Calculations on rhombohedral ScInS3 in No. 161 with PBEsol yield a cell volume V (hexagonal axes, Z = 6) of 639.7 Å³ and a volume per atom of 21.32 Å³.
With r²SCAN, we obtain for Cu2SiO3 in P21 a cell volume V (Z = 8) of 627.4 Å³ and a volume per atom of 13.07 Å³.
With PET-OMAD-S (machine-learned potential), we obtain for Ge3Pb6C in R3m a cell volume V (hexagonal axes) of 920.4 Å³, a number of formula units Z of 3 and a volume per atom of 30.68 Å³.
Calculations on AgSnSb in F-43m with HSE06 yield a cell volume V of 316.6 Å³ and a number of atoms in the cell of 12.
Calculations on tetragonal Y4ZrN5 in No. 87 with r2SCAN-L yield a cell volume V (20 atoms) of 278.8 Å³.
Calculations on SrPd2Ge2 in I4/mmm with PBE yield a cell volume V (10 atoms) of 204.5 Å³.
Calculations on TlYbF3 in Pm-3m with r2SCAN+rVV10 yield a cell volume V of 81.26 Å³ and a number of formula units Z of 1.
Calculations on rhombohedral ErTaO2S2 in No. 166 with PBEsol yield a cell volume V (hexagonal axes) of 270.4 Å³ and a number of formula units Z of 3.